HSE06 hybrid DFT run on Al4PNSb2 [Amm2, No. 38] finished: incompressibility = 76 GPa
r2SCAN meta-GGA run on Sc2Ti4Cu3N3 [C2/c] finished: Sc-site V_zz = 1.53 ×10²¹ V/m², Sc quadrupolar asymmetry parameter η_Q = 0.23, abs(C_Q) for Sc = 8.12 MHz, highest zero-field quadrupole resonance frequency of the Sc nuclei = 1.73 MHz
r2SCAN meta-GGA run on RuPdAl2 [P4/mmm, No. 123] finished: Ru 4d contribution to N(E_F) in states per eV per Ru atom = 0.20, Pd 4d contribution to N(E_F) in states per eV per Pd atom = 0.15, Al 3p contribution to N(E_F) in states per eV per Al atom = 0.15
r2SCAN meta-GGA run on UIn3 [Pm-3m, No. 221] finished: C11 = 119 GPa, C12 = 44.6 GPa, C44 = 48.9 GPa